DFT results

With r2SCAN+U, we obtain for GaTiF6 (P-1) a unit-cell volume of 100.2 Å³ and a number of atoms in the cell of 8. With GFN1-xTB (tight binding), we obtain for GaAl3AsP2Sb (Cm) a unit-cell volume (16 atoms) of 362.8 Å³ and a volume per atom of 22.68 Å³. With GGA-PBEsol, we obtain for Ag2Ge (P-1) a unit-cell volume of 102.1 Å³, a number of formula units Z of 2 and a volume per atom of 17.02 Å³. With PET-OMat-S (machine-learned potential), we obtain for Cd₂Ta₃ (P4/mbm, no. 127) a unit-cell volume of 193.2 Å³ and a number of formula units Z of 2. With r2SCAN+rVV10, we obtain for Cu₂CdPbSTe₃ (Cm, no. 8) a unit-cell volume of 450.2 Å³, a number of atoms in the cell of 16 and a volume per atom of 28.14 Å³. Calculations on Ni2CuAl4 (I4/mmm) with r²SCAN yield a unit-cell volume (14 atoms) of 188.3 Å³. With GGA-PBEsol, we obtain for Al2AsBi (I-42d) a unit-cell volume of 431.4 Å³ and a number of atoms in the cell of 16. Calculations on SrPdO₃ (P6₃/mmc, no. 194) with SCAN yield a unit-cell volume of 135.0 Å³ and a number of formula units Z of 2. With r2SCAN+rVV10, we obtain for CsAg (Fm-3m) a unit-cell volume (8 atoms) of 413.4 Å³. With r²SCAN, we obtain for Ta₄VB₂As (I4/mcm, no. 140) a unit-cell volume of 430.4 Å³, a number of atoms in the cell of 32 and a volume per atom of 13.45 Å³. Calculations on cubic BiO₂ with GGA-PBEsol yield a unit-cell volume (12 atoms) of 160.9 Å³ and a volume per atom of 13.41 Å³. Calculations on SnGeSi₄ (C222₁, no. 20) with AM05 yield a unit-cell volume (24 atoms) of 550.3 Å³. Calculations on Rh₅Cu₂ (Immm, no. 71) with r²SCAN yield a unit-cell volume of 184.7 Å³ and a number of atoms in the cell of 14. With GGA-PBEsol, we obtain for CaTi₂Se₅ (C2, no. 5) a unit-cell volume of 1134 Å³ and a number of formula units Z of 6. With r²SCAN, we obtain for Ca8Ga2Al (C2/m) a unit-cell volume of 687.9 Å³ and a number of atoms in the cell of 22. With r²SCAN, we obtain for Ba2IrH5 (I4mm) a unit-cell volume (16 atoms) of 262.1 Å³.